First-principles data

[r2SCAN meta-GGA] Sr₂Pd₃CuSi₂ [#156]: free-carrier plasma frequency = 5.81 eV, rms electron group velocity at E_F = 7.94 ×10⁵ m/s, product of resistivity and mean free path = 12.7 ×10⁻¹⁶ Ω m², ħω_p,min = 1.38 eV, largest intraband plasma frequency = 7.05 eV, ρλ product along the best axis = 8.72 ×10⁻¹⁶ Ω m²